formula	symmetry	theory	result
La2Pd3AuP4	P-4m2	HSE06 hybrid DFT	DOS within ~0.4 eV of EF 0.258 states/eV per atom
B20 CoSi	P213	rMS-RPBEl	cell volume per atom 10.6 Å³ per atom